Computed values

InAcO3 (space group Pnma) by DFT (r2SCAN) -> volume per atom 14.7 Å³ per atom